## RuIn2 in P4/mmm
MACE-MPA-0 (machine-learned potential) results
lowest optical phonon at the zone centre (negative if imaginary): 81.02 cm⁻¹

## BaOsTeO6 in P312, No. 149, neutral Ne interstitial (Ne_i), 27-atom cell
DFT-HSE06 results
remark: doubtful
calculated widest gap near the Fermi level: 1.278 eV

## InOF in Pbcm, No. 57
r²SCAN with spin–orbit coupling results
valence spin splitting: 0.00 meV
valence spin splitting coefficient α: 0.00 eV Å
conduction spin splitting: 0.00 meV
conduction spin splitting coefficient α: 0.00 eV Å

## 4H-SiC in P63mc, Ti on Si's site next to interstitial F
DFT-HSE06 results
transition level above valence band (+1/-1): 1.26 eV
transition level below conduction band (+1/-1): 1.89 eV

## NaRuF6 in R-3, No. 148
DFT-r2SCAN results
mean Bader charge (Na): 0.92 e
mean Bader charge (Ru): 2.56 e
mean Bader charge (F): -0.58 e

## BeGa2I4 in Cm, No. 8
r²SCAN+rVV10 results
nearest neighbours (Be–I): 2.38 Å
nearest neighbours (Ga–I): 3.09 Å

## LaNi4Sb2 in P42/mnm, No. 136
DFT-r2SCAN results
field gradient Vzz (La): 4.19 ×10²¹ V/m²
field gradient's asymmetry (La): 0.75
quadrupole coupling size (La): 20.9 MHz
highest NQR line (La): 4.20 MHz
field gradient Vzz (Ni): -2.13 ×10²¹ V/m²
field gradient's asymmetry (Ni): 0.42

## K2SnH6 in Fm-3m, No. 225
DFT-r2SCAN results
hole mass (harmonic mean over directions): 0.885 m_e

## cubic Y2O3, O vacancy defect (Vac_O)
r²SCAN with HSE06 band edges results
remark: further charges may be stable
unpaired electrons (charge +2): 0.00
unpaired electrons (charge +1): 1
unpaired electrons (charge 0): 0.00
unpaired electrons (charge -1): 1

## rhombohedral YOCl
r²SCAN+rVV10 results
mean electron mass: 1.30 m_e

## TlCa2ScBr8 in P2/m
r²SCAN+rVV10 results
electrons per atom (filled shells, Tl 6s): 2.0
band centre from the valence band top (filled shells, Tl 6s): -3.43 eV
electrons per atom (filled shells, Tl 6p): 0.9
electrons per atom (filled shells, Sc 3d): 1.5
electrons per atom (filled shells, Br 4p): 5.6
band centre from the valence band top (filled shells, Br 4p): -2.44 eV

## Sc4W2In3C3 in C2/c, No. 15
DFT-r2SCAN results
nearest neighbours (W–C): 2.08 Å
nearest neighbours (Sc–C): 2.27 Å
nearest neighbours (In–In): 2.98 Å